PBEsol gives HgZnS2 [P3m1] (remark: doubtful) a linear thermal expansion coefficient parallel to the c axis at 300 K of 1.967 ppm/K.